{"compound": "cerium disulfide", "space_group": "P2_1/c", "method": "r2SCAN", "formation energy per atom [eV per atom]": -2.06, "experiment": "CeS2 (phase not stated): formation enthalpy = -153.9 kcal/mol, or -2.225 eV/atom (298 K)"}
{"compound": "Cs4Sn4BrCl11", "space_group": "Pm", "method": "r2SCAN+D3(BJ)", "remark": "doubtful: it includes the strain energy of another functional's geometry", "formation energy per atom [eV per atom]": -1.69}